First-principles data

r²SCAN with HSE06 band edges run on Li3BO3 (P21/c, No. 14), Be dopant on a B site (remark: further charges may be stable) finished: 300 K emission peak width (FWHM) for capture of a CBM electron by the 0 charge state = 0.87 eV
r²SCAN run on La2Cu3Zn6 (P-62m) finished: real part ε_1 of the complex permittivity for 633 nm light = -14, imaginary relative permittivity (2nk) at 633 nm = 18
r²SCAN+rVV10 with HSE06 band edges run on PtSSe/WSi2N4 vdW heterojunction (remark: this method failed a lab check: barrier for holes) finished: barrier height for holes going from WSi2N4 to PtSSe = 0.284 eV
r²SCAN with spin–orbit coupling run on Mg3WO6 (P21/c, No. 14), holes finished: thermoelectric power (TEP) at 900 K with doping of 1e+18 per cubic centimetre = 860 μV/K, thermoelectric power (TEP) at 900 K with doping of 1e+19 per cubic centimetre = 662 μV/K, thermoelectric power (TEP) at 900 K with doping of 1e+20 per cubic centimetre = 464 μV/K, thermoelectric power (TEP) at 900 K with doping of 1e+21 per cubic centimetre = 268 μV/K
r²SCAN+U run on MnSnSb2O8 (Cmmm), at 300 K finished: cutoff frequency for 50% of the phonon heat transport = 85 cm⁻¹, cutoff frequency for 90% of the phonon heat transport = 203 cm⁻¹
r²SCAN run on Sc5Pd4Al (P4/mmm, No. 123) finished: average QTAIM charge of Sc = 1.55 e, average QTAIM charge of Pd = -1.63 e, average QTAIM charge of Al = -1.21 e
r²SCAN+SOC run on CuAl2Se4 (I-42m, No. 121), (101) surface plane, film thickness 4.8 Å finished: E_vac − E_F = 6.1 eV
r²SCAN run on GeIrO4 (P2/m, No. 10) finished: volume = 12 Å3/atom
SG4 run on AgCuCoSn (Pmmm), +3% shear strain between [010] and [100] (remark: without LO-TO splitting) finished: ω_max(Γ) = 228 cm⁻¹
PET-OMat-S (machine-learned potential) run on VRuNiSi3 (R3m, No. 160) finished: stiffness matrix element C44 = 66.77 GPa, polycrystalline Poisson's ratio ν (Hill average) = 0.372, polycrystalline longitudinal sound velocity = 6.433 km/s, polycrystalline transverse sound velocity = 2.900 km/s, elastic Debye temperature θ_D = 400.2 K
PBEsol run on ordered Mg0.5Hg0.5Te (I-42d, No. 122), at 3 gigapascals finished: lowest Γ-point phonon frequency excluding acoustic modes (imaginary reported as negative) = 13.17 cm⁻¹
r²SCAN run on SrYRh2In4 (Amm2, No. 38) finished: interband ε_2 at 0.5 eV = 48, interband ε_2 at 0.75 eV = 36, interband ε_2 at 1 eV = 28, interband ε_2 at 1.25 eV = 25, interband ε_2 at 1.5 eV = 17, interband ε_2 at 2 eV = 14